r2SCAN run on ZnF2 in Pbcn finished: slope of E_g versus pressure = 14.6 meV/GPa, calculated band gap volume deformation potential = -1.61 eV, calculated derivative of the smallest direct gap with respect to ln V = -1.56 eV, modulus of hydrostatic compression = 110 GPa; vs experiment: ZnF2 (rutile, P42/mnm): bulk modulus = 109.57 GPa (298 K, isothermal, Hill average of single-crystal constants, ultrasonic pulse)
r2SCAN run on Nb5Te4 in I4/m, dilute Zn solute (remark: it replaces Te) finished: solution energy at the solubility limit = 0.80 eV, solute relaxation volume = -6.7 Å³ per solute atom
r2SCAN with HSE06 band edges run on AgZn3InS5 in P1, indium vacancy defect, Wyckoff 1a (0.5, 0.74, 0.2), at the chemical potential limit that most favors the defect (remark: further charges may be stable) finished: E_form (E_F at midgap) = 2.20 eV
PBEsol run on HfIr2In in P4/mmm finished: lowest optical phonon frequency at Γ (imaginary shown as negative) = 96.54 1/cm, phonon resistivity ρ_ph perpendicular to c at T = 300 K = 25.60 μΩ·cm, phonon contribution to the c-axis resistivity at 300 K = 3.606 μΩ·cm, λ = 0.148, electron mean free path λ (300 K) = 19.23 nm
r2SCAN+rVV10 run on a-Hf0.73Nb0.17La0.1Ox (remark: a learned potential made the glass) finished: high-frequency dielectric constant ε_∞ = 4.53, zero-frequency dielectric constant = 21.6
r2SCAN+U run on K2CeGe2O6 in C2/m finished: EFG tensor eigenvalue V_zz for Ge = -2.67 ×10²¹ V/m², asymmetry parameter of the electric field gradient at Ge = 0.27, Ge quadrupolar coupling constant C_Q (absolute value) = 12.7 MHz, highest NQR transition frequency for Ge = 2.10 MHz
BEEF-vdW run on Ir2O2F3 in C2/c (remark: doubtful: it includes the strain energy of another functional's geometry) finished: ΔH_f = -1.1 eV/atom
PBEsol run on (10-10) PtAs surface in P6_3/mmc, 6.7 Å slab finished: DOS near E_F (about ±0.2 eV) = 0.606 states/eV per atom
r2SCAN+SOC run on ThNiSn in F-43m, electrons (remark: The undoped crystal's own electrons and holes change the coefficient by 10 μV/K or more up to 10¹⁹ per cm³ at 300 K, up to 10²⁰ at 600 K and up to 10²⁰ at 900 K, and the second set's often at heavier doping and lower temperature too. Those values hang on the gap, and on giving electrons and holes the same relaxation time. HSE06 gives these bands a gap of 0.20 eV) finished: maximum PF/τ at 300 K = 23 ×10¹⁰ W/(m K² s), maximum PF/τ at 600 K = 53 ×10¹⁰ W/(m K² s), maximum PF/τ at 900 K = 85 ×10¹⁰ W/(m K² s)
r2SCAN+rVV10 run on TlPuSn2Br8 in P2/m finished: Pu spin moment magnitude (with SOC) = 4.65 μ_B, net spin moment μ_S from a spin-orbit calculation = 4.86 μB per formula unit
r2SCAN+rVV10 with HSE06 band edges run on Ga2SbSe4 in P4/nnc, Br on Se's site, in the growth that favours it most finished: E_form (E_F at midgap) = 0.90 eV
r2SCAN run on (010) Sc3IrO surface in Cmcm finished: E_surf = 1.3 J/m²
r2SCAN run on Pd4PtCu5 in P4/mmm finished: DOS at the Fermi level (SOC included) = 0.66 per eV per atom
r2SCAN run on ScNi2Zn3 in P6/mmm finished: EFG tensor eigenvalue V_zz for Sc = 5.79 ×10²¹ V/m², asymmetry parameter of the electric field gradient at Sc = 0.00, Sc quadrupolar coupling constant C_Q (absolute value) = 30.8 MHz, highest NQR transition frequency for Sc = 6.60 MHz, EFG tensor eigenvalue V_zz for Ni = 2.29 ×10²¹ V/m², asymmetry parameter of the electric field gradient at Ni = 0.00
r2SCAN+SOC run on CsAuSe3 in C2/c, holes (remark: The undoped crystal's own electrons and holes change the coefficient by 10 μV/K or more up to 10¹⁸ per cm³ at 900 K, and the second set's often at heavier doping and lower temperature too. Those values hang on the gap, and on giving electrons and holes the same relaxation time. r2SCAN usually makes a gap too narrow. HSE06 gives these bands a gap of 1.71 eV) finished: maximum PF/τ at 300 K = 7.0 ×10¹⁰ W/(m K² s), maximum PF/τ at 600 K = 20 ×10¹⁰ W/(m K² s), maximum PF/τ at 900 K = 29 ×10¹⁰ W/(m K² s)
PBEsol run on RbScSbH in P3m1 finished: mean atomic volume = 30 Å³ per atom
r2SCAN run on Zr5CuBi3 in P63/mcm finished: energy below which phonons contribute half of the electrical resistivity at 77 K = 10 meV
r2SCAN+U run on Li4UF8 in Pnma finished: conduction-band density-of-states effective mass = 24 m_0, conduction band effective density of states N_c at 300 K = 3e+21 cm⁻³, splitting between the lowest CB and the next like-spin CB = 0.00 eV, E_CBM(opposite spin) − E_CBM = 0.83 eV, valence band DOS mass = 21 m_0, VB effective density of states at 300 K = 2.4e+21 cm⁻³
r2SCAN+rVV10 shifted to the HSE06 gap run on struvite-type TlMgAsO4·6H2O finished: E_onset (direct absorption, α = 1/μm) = 6.18 eV, calculated absorption edge offset above E_g = 0.14 eV, E_onset (direct absorption, α = 10/μm) = 6.27 eV, α at 589 nm (direct transitions only) = 0.00 per μm, photovoltaic efficiency limit of a 0.5 μm film from direct optical transitions = 0.0 %
r2SCAN run on VPt8Zn2 in C2/m finished: Pt–Zn nearest-neighbor distance = 2.66 angstrom, V–Pt nearest-neighbor distance = 2.70 angstrom, nearest-neighbour Pt–Pt distance = 2.72 angstrom
r2SCAN run on Sr2Ni2Rh in Immm finished: EFG tensor eigenvalue V_zz for Sr = -6.53 ×10²¹ V/m², asymmetry parameter of the electric field gradient at Sr = 0.28, Sr quadrupolar coupling constant C_Q (absolute value) = 48.2 MHz, highest NQR transition frequency for Sr = 7.98 MHz, EFG tensor eigenvalue V_zz for Ni = 2.82 ×10²¹ V/m², asymmetry parameter of the electric field gradient at Ni = 0.76
r2SCAN run on YPdAl4 in Cmcm finished: resistivity–mean free path product along the worst axis = 35.3 ×10⁻¹⁶ Ω m²
HSE06 run on Sc5SeS4 in Immm finished: DOS near E_F (about ±0.2 eV) = 0.437 states/eV per atom
HSE06 run on eulytine (Bi4Si3O12), iridium substitutional on silicon, 1 out of 6 (remark: doubtful: it includes the strain energy of another functional's geometry) finished: substitution energy E_sub = 9.6 eV